First-principles data

Rb3CaNi2F9 (space group P-3m1)
functional: r2SCAN+U
electron effective mass mn* (density of states): 20 m₀
conduction-band effective DOS at 300 K: 2.2e+21 cm⁻³
CB1–CB2 separation within the CBM spin channel: 0.05 eV
separation of the two highest valence bands in the VBM spin channel: 0.00 eV

elpasolite Na2LiAlH6
functional: DFT (r2SCAN)
modulus of rigidity: 31 GPa
elastic modulus: 73 GPa

CsTbCdCl6 (space group P312)
functional: r2SCAN+rVV10
atomic volume: 34.4 A^3/atom

Pd2CuSn (space group P4/mmm)
functional: hybrid DFT (HSE06)
atomic volume: 15.4 A^3/atom

mariinskite (beryllium chromite)
functional: r2SCAN+U
electron effective mass mn* (density of states): 4.8 m₀
conduction-band effective DOS at 300 K: 2.7e+20 cm⁻³
CB1–CB2 separation within the CBM spin channel: 0.26 eV
effective mass (holes): 12 m₀
hole density-of-states effective mass: 21 m₀
VB effective density of states at 300 K: 2.5e+21 cm⁻³

CaHgF6 (space group R-3)
functional: hybrid DFT (HSE06)
calculated bandgap: 2.44 eV

Sn3Te2S (space group Immm)
functional: r2SCAN+rVV10
interband imaginary permittivity ε″ at 3 eV: 16
interband imaginary permittivity ε″ at 5 eV: 3.1

Cs3TmS3 (space group C2/m)
functional: full matrix elements in PBEsol, on HSE06's bands
hole mobility calculated with full matrix elements: 0.8 cm2/V·s